Simulation summary

[AM05] lithium niobite (LiNbO2), Pt-for-Nb substitution, site fraction 1/8 (remark: doubtful): net spin moment of the cell = 0.001 μB, largest spin moment on one atom = 0.000 μB
[N12] HfSn3S6Se2 (No. 12), P-for-S substitution (next to 3 Sn), site fraction 1/12: net spin moment of the cell = 1 μB, largest spin moment on one atom = 0.244 μB
[r²SCAN+rVV10] TeO3 (No. 167), Mn-for-Te substitution, with 6.25% manganese: net spin moment of the cell = 1 μB, largest spin moment on one atom = 1.945 μB
[OFR2] CrIr7 (No. 225), Pt-for-Ir substitution (next to 12 Ir), site fraction 1/28 (remark: doubtful): net spin moment of the cell = 7.652 μB
[SCAN+rVV10] Sb4Te3 (R-3m), V substituting for Sb (6-fold site), 1 in 16 (remark: doubtful: the moment doesn't fit the electron count, so bands are partly filled on this k-mesh): net spin moment of the cell = 2.667 μB, largest spin moment on one atom = 2.505 μB
[MS-PBEl] B20 CoSi, vanadium-for-Co substitution, site fraction 1/16 (remark: doubtful: the moment doesn't fit the electron count, so bands are partly filled on this k-mesh): net spin moment of the cell = 3.4 μB, largest spin moment on one atom = 1.302 μB
[hybrid DFT (HSE06)] MoSi2-type Ti2Pd (I4/mmm), Mn substituting for Ti, 1 in 18 (remark: doubtful): net spin moment of the cell = 1.905 μB
[r²SCAN+D3(BJ)-ATM] MgVO3 (No. 63), C-for-O substitution (4-fold site), site fraction 1/18: net spin moment of the cell = 4 μB, largest spin moment on one atom = 0.788 μB
[r²SCAN+SOC] half-Heusler ZrIrAs, Fe-for-Ir substitution, site fraction 1/8: net spin moment of the cell = 0.991 μB, largest spin moment on one atom = 1.361 μB, largest orbital moment on one atom, in size = 0.016 μB
[vdW-DF-C09] Ba2SeH2 (No. 164), neutral H-site vacancy, 30-atom supercell (remark: doubtful: a missing or small moment may come from starting with too little spin, or none): net spin moment of the cell = 0.000 μB, largest spin moment on one atom = 0.000 μB
[DFT (r2SCAN)] α-Cu3V2O8 (No. 2), Ru-for-vanadium substitution, site fraction 1/4 (remark: doubtful): net spin moment of the cell = 3 μB, largest spin moment on one atom = 0.801 μB
[B3PW91] galena (PbS) (No. 225), Ir-for-Pb substitution, with 6.25% iridium (remark: doubtful): net spin moment of the cell = 0.477 μB, largest spin moment on one atom = 0.167 μB
[DFT (r2SCAN)] CdZnSSe (Pmm2), B substituting for Zn (site 2 of 3), 1 in 6 (remark: doubtful: the moment doesn't fit the electron count, so bands are partly filled on this k-mesh): net spin moment of the cell = 0.526 μB, largest spin moment on one atom = 0.121 μB
[r²SCAN+D3(BJ)] AlGeTe3, neutral Ge vacancy in a sheet, 40-atom cell (remark: doubtful: the moment doesn't fit the electron count, so bands are partly filled on this k-mesh): net spin moment of the cell = 1 μB, largest spin moment on one atom = 0.067 μB
[r²SCAN+rVV10] GaS (No. 166), Ti-for-Ga substitution, with 25% titanium (remark: doubtful: the moment doesn't fit the electron count, so bands are partly filled on this k-mesh): net spin moment of the cell = 0.714 μB, largest spin moment on one atom = 0.506 μB
[DFT (PBEsol)] Sc6MoO12 (R-3), Sn substituting for Sc, 1 in 18: net spin moment of the cell = 1 μB, largest spin moment on one atom = 0.399 μB
[DFT (r2SCAN)] orthorhombic LaTaO4, Mo-for-La substitution, site fraction 1/4: net spin moment of the cell = 3 μB, largest spin moment on one atom = 2.465 μB
[DFT (r2SCAN)] cubic CaSiO3 perovskite, H-for-O substitution, site fraction 1/24: net spin moment of the cell = 1 μB, largest spin moment on one atom = 0.121 μB
[TASK] VP2O7 (No. 1), S-for-O substitution (site 2 of 4), site fraction 1/28: net spin moment of the cell = 4 μB, largest spin moment on one atom = 1.164 μB
[GAM] SrGe2I6, neutral I-site vacancy (next to 1 Ge and 2 Sr) in a sheet, 27-atom supercell: net spin moment of the cell = 1 μB, largest spin moment on one atom = 0.232 μB
[r²SCAN+rVV10] FeTi2O5 (No. 63), neutral O interstitial, 48-atom supercell: net spin moment of the cell = 26 μB, largest spin moment on one atom = 3.793 μB
[DFT (r2SCAN)] Cs2NaScH6 (Fm-3m), neutral Na-on-Sc antisite, 40-atom cell: net spin moment of the cell = 2 μB, largest spin moment on one atom = 0.266 μB
[GAM] Sc2GaAlN4 (I-4), neutral N interstitial, 32-atom cell: net spin moment of the cell = 1 μB, largest spin moment on one atom = 0.259 μB
[DFT (LDA)] Pb3CdSeTe3 (No. 47), neutral Pb-site vacancy (site 2 of 2), 32-atom supercell: net spin moment of the cell = 0.001 μB, largest spin moment on one atom = 0.000 μB
[SCAN+rVV10] sillimanite (Al2SiO5), Ge-for-Al substitution (6-fold site), site fraction 1/8 (remark: doubtful): net spin moment of the cell = 1 μB, largest spin moment on one atom = 0.411 μB
[DFT (r2SCAN)] SnO2 (No. 62), neutral Sn-site vacancy (site 2 of 2), 48-atom supercell: net spin moment of the cell = 4 μB, largest spin moment on one atom = 0.738 μB
[DFT (PBEsol)] In7NP6 (No. 44), neutral In-site vacancy (site 4 of 4), 28-atom supercell (remark: doubtful: the moment doesn't fit the electron count, so bands are partly filled on this k-mesh): net spin moment of the cell = 0.889 μB, largest spin moment on one atom = 0.347 μB
[TASK] Ba4Ta2O9 (P63/m), Hf substituting for Ta, 1 in 4: net spin moment of the cell = 1 μB, largest spin moment on one atom = 0.170 μB
[DFT (r2SCAN)] In2GaAl4P7 (No. 44), neutral Ga-on-P antisite defect (next to 4 Al), 28-atom supercell (remark: doubtful: the moment doesn't fit the electron count, so bands are partly filled on this k-mesh): net spin moment of the cell = 1.778 μB, largest spin moment on one atom = 0.310 μB
[rVV10] Zr3S4Se2 (No. 164), neutral Zr-site vacancy (next to 6 S), 36-atom supercell: net spin moment of the cell = 1.983 μB, largest spin moment on one atom = 0.266 μB
[DFT (PBEsol)] BiSbSeTe2, Ge-for-Sb substitution in a sheet, site fraction 1/7 (remark: doubtful): net spin moment of the cell = 0.462 μB, largest spin moment on one atom = 0.046 μB
[DFT (PBEsol)] AgInGeS4 (No. 82), P-for-S substitution, site fraction 1/20: net spin moment of the cell = 1 μB, largest spin moment on one atom = 0.331 μB